Computed values

| Compound | Space group | System | Method | Lattice component of thermal conductivity (κl) [W/(m K)] | Phonon thermal conductivity of the isotopically pure crystal [W/(m K)] | κL at 100 nm grain size [W/(m K)] | Lattice thermal diffusivity [mm²/s] | ρc_v [MJ/(m³ K)] | Heat-capacity-weighted anharmonic phonon linewidth as a percentage of frequency |
|---|---|---|---|---|---|---|---|---|---|
| Ho2O2S | P-3m1, trigonal | at 600 K | DFT (r2SCAN) | 7.4 | 7.4 | 5.0 | 3.0 | 2.46 | 2.5 |
| Li2BaSiSe4 | I-42m, tetragonal | at 600 K | r²SCAN+rVV10 | 1.4 | 1.5 | 1.2 | 0.89 | 1.63 | 7.1 |